Calculated properties

Calculations on BeGeSb₂ [I4̄2d, tetragonal] with PBEsol yield a wavenumber of the lowest-lying optical phonon at the Brillouin zone centre (negative if imaginary) of 64.90 cm-1, a lattice thermal conductivity (κxx + κyy + κzz)/3 at 300 K of 32.25 W/(m K), a lattice thermal conductivity κ⊥ (normal to c) at 300 K of 32.38 W/(m K) and an average κL at 300 K (isotopically pure) of 33.88 W/(m K).
With r²SCAN+rVV10 with HSE06 band edges, we obtain for PbZrO₃(001) covered by CsF(100) a VBM of CsF relative to PbZrO₃ of -2.96 eV and a CBM of CsF relative to PbZrO₃ of 0.855 eV.
Calculations on hexagonal YAlO₃ [P6₃/mmc, hexagonal] with r2SCAN yield a bulk modulus B of 188 GPa. Experiment gives YAlO3 (Pnma) a bulk modulus of 200.4 GPa.
With HSE06, we obtain for the C(N)-Li(Al) complex in AlN (remark: C_N–Li_Al(+4) can rearrange into a lower defect; C_N–Li_Al(+4) may not be converged; C_N–Li_Al can rearrange into a lower defect) a pair binding energy (> 0 is attractive) for C(N)••• + Li(Al)• ⇌ (C(N)–Li(Al))•••• of 5.88 eV.